| Compound | Case | Functional | Longest distance from Sc to its first shell of neighbours [Å] | Mean transverse strain [%] |
|---|---|---|---|---|
| perovskite yttrium orthoscandate | ε_[001] = -1%, uniaxial | r2SCAN meta-GGA | 2.133 | 0.304 |